Calculations on rhombohedral B$_6$Ba$_2$O$_{12}$Sn [R$\bar{3}$] with r2SCAN meta-GGA yield a net moment per formula unit of 0.00 μB.
With GGA-PBE, we obtain for tetragonal Pb$_4$Pt [P4/nbm] a net moment per formula unit of 0.00 μB.
With r2SCAN meta-GGA, we obtain for orthorhombic Fe$_5$NiPdPt [Imma] (remark: another spin order may be lower) a net moment per formula unit of 15.91 μB.
With r2SCAN meta-GGA, we obtain for orthorhombic GeLa$_2$Ni$_9$ [Cmmm] a net moment per formula unit of 1.53 μB.
Calculations on Ca2MnN3 [P-1] with GGA-PBEsol yield a net moment per formula unit of 0.05 μB.
With MS0, we obtain for triclinic Mn$_3$O$_8$V$_2$ [P$\bar{1}$] (remark: another spin order may be lower) a net moment per formula unit of 15.00 μB.
With r2SCAN meta-GGA, we obtain for triclinic MoN$_5$Sc$_3$ [P1] a net moment per formula unit of 0.00 μB.
Calculations on orthorhombic N$_2$Sc$_2$Zr [Immm] with r2SCAN meta-GGA yield a net moment per formula unit of 0.00 μB.